Calculated properties

Al2MoO5 [C2/m] was studied in r²SCAN, where its unit cell volume equals 1010 Å³, its number of atoms in the cell equals 96 and its volume per atom equals 10.52 Å³. Al3Ga4InMn4 [Imm2] was studied in r²SCAN (remark: doubtful), where its cell volume V (24 atoms) equals 407.6 Å³ and its volume per atom equals 16.98 Å³. Within r2SCAN+rVV10, Cl3S3TiZr2 [P-1] is found to have a volume of the unit cell (18 atoms) of 392.9 Å³. Sr2Zn2In2GaPb3 [C2] was studied in N12, where its cell volume V equals 541.0 Å³ and its number of atoms in the cell equals 20. γ′-AlPt3 was studied in PET-OMat-S (machine-learned potential), where its cell volume (4 atoms) equals 60.14 Å³. Ag2F14ZnZr2 [C2/m] was studied in r²SCAN, where its unit-cell volume equals 547.6 Å³ and its number of atoms in the cell equals 38. cadmium germanium nitride [I-42d] was studied in GGA-PBEsol, where its conventional cell volume (16 atoms) equals 207.6 Å³. Within PET-OMat-S (machine-learned potential), CdS6Zn5 [P3m1] is found to have a cell volume V of 253.5 Å³ and a number of atoms in the cell of 12. CuHoS2 [Pnma] was studied in r2SCAN+rVV10, where its cell volume V (16 atoms) equals 321.4 Å³. C12H18Dy2N2NiO20 [P-1] was studied in r2SCAN+U+rVV10, where its unit cell volume equals 572.0 Å³ and its number of formula units Z equals 1. θ-tantalum nitride [P-6m2] was studied in GGA-PBEsol, where its cell volume equals 21.25 Å³, its number of atoms in the cell equals 2 and its volume per atom equals 10.62 Å³. Within r²SCAN, BaSr3(O2)4 [Cmmm] is found to have a unit cell volume of 351.8 Å³ and a number of formula units Z of 2. In6PSb5 [C222] was studied in GGA-PBEsol, where its unit cell volume equals 789.8 Å³, its number of atoms in the cell equals 24 and its volume per atom equals 32.91 Å³. Au3PdTi2 [P4mm] was studied in HSE, where its conventional cell volume equals 97.57 Å³ and its number of atoms in the cell equals 6. Within r²SCAN, BaHfO2S [P4/mmm] is found to have a unit cell volume of 89.74 Å³ and a number of atoms in the cell of 5. Within r2SCAN+rVV10, Br4FPu2 [R-3m] is found to have a unit cell volume (hexagonal axes) of 590.9 Å³ and a number of atoms in the cell of 21.